Computed values

| Formula | Space group | Method | Remark | Maximum zone-center phonon frequency (no LO-TO splitting) [1/cm] |
|---|---|---|---|---|
| Ba3Au2Zn2P4 | P-3m1 | MACE-MPA-0 (machine-learned potential) | without LO-TO splitting | 269 |